First-principles data

Crystal; Space group; Method; Real part of the dielectric constant at a wavelength of 633 nm; ε2 at 633 nm
Zr3TiRu4; Pmmm, no. 47; r²SCAN; 8.9; 26
Lu2In; P63/mmc; r²SCAN; -7.7; 16
Y3GeSe2; Immm, no. 71; r²SCAN; 7.0; 7.2
Y3MgIn2; Cmmm; r²SCAN; -1.5; 27
Ca6Ga2NF; Fm-3m, no. 225; r²SCAN; 6.9; 6.6
NbPd2Se3; P21/m, no. 11; r2SCAN+rVV10; 8.7; 11
Sr2IrAgN; P4/mmm, no. 123; r²SCAN; -5.5; 13
Y2TaC2; C2/c, no. 15; r²SCAN; 2.8; 8.9
Mg4Ag2Au3; C2/m, no. 12; r²SCAN; -14; 11
Zr4N; Pm-3m; r²SCAN; -0.70; 21
Zn4Ga4Al; I4/mmm, no. 139; r²SCAN; -47; 31
Sn4SbSeS2; P2/m, no. 10; r2SCAN+rVV10; -0.61; 44
ZrPt5Sb; P4/mmm, no. 123; r²SCAN; 19; 30
HfPt8; I4/mmm; r²SCAN; -8.0; 21
SrPd2Ag2Al; Cmmm, no. 65; r²SCAN; -9.0; 16
ZrAuGaAl; Pmmm, no. 47; r²SCAN; 3.6; 20
ZrAgZn; P-6m2; r²SCAN; -14; 28
La2Pd3PtSi4; P-4m2; r²SCAN; -2.5; 12
Sr3Pt2Au2Ge4; Immm, no. 71; r²SCAN; -4.2; 9.9
Mg2Ni3In; P63/mmc; r²SCAN; -9.7; 15
Li2Fe3PtO8; R-3m; r2SCAN+U; 5.9; 0.91
ZrPdGa2; Cmcm, no. 63; r²SCAN; 3.7; 20
Zn2InAl2; I4/mmm, no. 139; r²SCAN; -23; 36
Y2RhSnSi; C2/m, no. 12; r²SCAN; 6.1; 15
HfZrC; P3m1; r²SCAN; 1.4; 14
MnCo2; Cmmm, no. 65; r²SCAN; -3.1; 23
Pt2NiIn; P4/mmm, no. 123; r²SCAN; -8.8; 28
PtAl8; I4/mmm; r²SCAN; -31; 27
Ti2MoC2; C2/m, no. 12; r²SCAN; 0.79; 19
AgV2Br6; P-31m, no. 162; r2SCAN+U+rVV10; 4.5; 0.29
V3MnFe2; P4/mmm, no. 123; r²SCAN; 5.2; 18
Sc3Ru3AlGe2; P-62m, no. 189; r²SCAN; 7.3; 20